Computed values

AgInSe2 (Pmn21)
functional: r²SCAN
ΔH_f: -0.47 eV per atom
experiment: AgInSe2 (I-42d): formation enthalpy -241.8 kJ/mol

V2S3O12 (#148)
functional: r2SCAN+U
theoretical band-gap energy: 1.39 eV

Au3Ni4 (#139)
functional: PBEsol+SOC
mean density of states in a window of roughly ±0.2 eV centred on E_F: 1.186 states/eV per atom
largest single-site spin moment (m_max): 0.499 Bohr magnetons
maximum absolute local orbital moment: 0.053 Bohr magnetons

SnAg2Cl4 (#141)
functional: r2SCAN+rVV10
electron effective mass in the ab plane: 0.70 m₀
electron mass parallel to the c-axis: 1.4 m₀